Computed values

Task: estimate the hybrid DFT (HSE06) result for MgTaRh2 [P4/mmm] (remark: doubtful: it relaxed to a cell whose proportions differ from the given one's by over 8%).
Answer: unit cell volume 62.27 Å³ and number of atoms in the cell 4

Q: What does DFT (r2SCAN) give for La$_8$Zn$_7$C$_8$Bi [Cm]?
A: The unit cell volume (Z = 2) is 1002 Å³ and the volume per atom is 20.88 Å³.

Q: What does vdW-DF2 give for NaNGeO [R3m]?
A: The unit cell volume (hexagonal axes, 12 atoms) is 226.3 Å³.

Q: What does DFT (r2SCAN) give for alpha-AgGaO2 [R-3m]?
A: The unit cell volume (hexagonal axes) is 143.6 Å³ and the number of formula units Z is 3.

Task: estimate the r2SCAN+U result for Ni$_3$TeO$_6$ [R3].
Answer: unit cell volume (hexagonal axes, 30 atoms) 312.9 Å³

Q: What does PET-OMat-S (machine-learned potential) give for GeSi$_7$ [Cm]?
A: The unit cell volume is 332.3 Å³, the number of formula units Z is 2 and the volume per atom is 20.77 Å³.

Task: estimate the DFT (r2SCAN) result for PbRh$_2$Sb [P$\bar{6}$m2].
Answer: unit cell volume 79.44 Å³, number of formula units Z 1 and volume per atom 19.86 Å³

Task: estimate the DFT-PBEsol result for WSnLi$_2$S$_6$ [R3].
Answer: unit cell volume (hexagonal axes) 633.0 Å³, number of atoms in the cell 30 and volume per atom 21.10 Å³

Q: What does GFN1-xTB (tight binding) give for In3P2As [Imm2]?
A: The unit cell volume (Z = 2) is 324.2 Å³.

Task: estimate the r2SCAN+D4 result for IrTeBr [Pmmn].
Answer: unit cell volume 153.8 Å³, number of atoms in the cell 6 and volume per atom 25.64 Å³

Q: What does PET-MAD-S 1.6 (machine-learned potential) give for Cd$_2$SSe [Pmn2$_1$]?
A: The unit cell volume is 216.1 Å³, the number of formula units Z is 2 and the volume per atom is 27.02 Å³.

Task: estimate the DFT-PBE result for ZnSr$_2$N$_2$ [I4/mmm].
Answer: unit cell volume 193.8 Å³, number of formula units Z 2 and volume per atom 19.38 Å³

Task: estimate the DFT (r2SCAN) result for MoY$_3$N$_5$ [P2$_1$/m].
Answer: unit cell volume (72 atoms) 1076 Å³ and volume per atom 14.94 Å³

Q: What does DFT (r2SCAN) give for NbGaBa$_2$O$_6$ [Fm$\bar{3}$m]?
A: The unit cell volume is 525.2 Å³ and the number of formula units Z is 4.

Task: estimate the r2SCAN-L result for AlCuTe$_2$ [R3m].
Answer: unit cell volume (hexagonal axes) 331.9 Å³, number of atoms in the cell 12 and volume per atom 27.66 Å³

Q: What does DFT (r2SCAN) give for Cu$_2$Ti$_3$Ge$_3$ [P6$_3$/mcm]?
A: The unit cell volume (Z = 2) is 241.3 Å³.

Q: What does r2SCAN+U give for Cu$_2$SiO$_4$ [I4$_1$/amd]?
A: The unit cell volume is 269.1 Å³, the number of atoms in the cell is 28 and the volume per atom is 9.610 Å³.

Q: What does SevenNet-l3i5 (machine-learned potential) give for K$_3$SiBr$_7$ [P4/mbm]?
A: The unit cell volume (22 atoms) is 767.1 Å³.

Q: What does DFT-PBEsol give for FeTa [Pm$\bar{3}$m]?
A: The unit cell volume (2 atoms) is 27.95 Å³.

Task: estimate the r2SCAN+rVV10 result for CuK$_3$Cs$_2$Sb$_2$ [R$\bar{3}$m].
Answer: unit cell volume (hexagonal axes) 904.8 Å³ and number of formula units Z 3

Task: estimate the DFT (r2SCAN) result for ordered Mg$_{0.5}$Cd$_{0.5}$SiAs$_2$ [Aem2].
Answer: unit cell volume (32 atoms) 763.9 Å³

Task: estimate the DFT-PBEsol result for ordered InSb$_{0.25}$As$_{0.75}$ [I$\bar{4}$2m].
Answer: unit cell volume 373.2 Å³ and number of atoms in the cell 16

Q: What does DFT-PBE give for SnGe$_4$S$_2$Se$_3$ [R3m]?
A: The unit cell volume (hexagonal axes) is 712.4 Å³, the number of formula units Z is 3 and the volume per atom is 23.75 Å³.

Q: What does DFT (r2SCAN) give for K2ThO3 [C2/m]?
A: The unit cell volume is 445.9 Å³ and the number of atoms in the cell is 24.